Calculated properties

| Compound | Symmetry | Functional | Re ε_r at 633 nm wavelength | Imaginary permittivity ε″ at 633 nm |
|---|---|---|---|---|
| SrCaSn3 | Cmcm, No. 63 | r2SCAN | -1.5 | 14 |
| Ag2Au9Ge | P4/mmm, No. 123 | r2SCAN | -15 | 12 |
| Ca2MgRh4Sb3 | P-4m2, No. 115 | r2SCAN | -2.9 | 16 |
| Rh3Te2 | P21/m, No. 11 | r2SCAN | -1.5 | 26 |